Simulation summary

Compound, Space group, System, Method, Remark, Result
Mg6Ga12Sn, R-3, -, r2SCAN, -, resistivity times mean free path along worst axis 16.1 ×10⁻¹⁶ Ω m²
SrSnN₂ (strontium tin nitride), I4̄2d, -, r2SCAN, -, largest Pockels coefficient 3.32 pm/V; largest n3r 48.1 pm/V; largest n3r over the permittivity along the field 2.64 pm/V
LiNdTi₂O₆ (lithium neodymium titanium oxide), Pmc2₁, "(0 1 0) slab, terminated by 2 O, with O and Li beneath, from the bulk band edges", HSE06, 4f levels left out, surface ionization energy 7.80 eV
intermetallic WPtAl, P4/nmm, -, MACE-MPA-0 (machine-learned potential), -, highest zone-centre vibration of the computed cell 238.5 cm⁻¹
KNa₂AuO₂ (potassium sodium gold oxide), Pnnm, -, r2SCAN, -, highest polar longitudinal frequency 637 cm-1
K₂SeSO₅, P1, -, DD-r2SCANH, -, calculated band gap 7.92 eV
C7H3NO4Pb, P21/c, "(10-1) surface, ending in H (out of OH2) over O (out of CO), CH, C, O, half a plane of Pb2C4, O, C (out of CO), C, OH (out of OH2) and N", r2SCAN+rVV10, -, tensile surface stress averaged over directions 0.1 N/m
Ag₂GaNbO₁₀As₂, Pna2₁, -, HSE06, -, calculated band gap 3.83 eV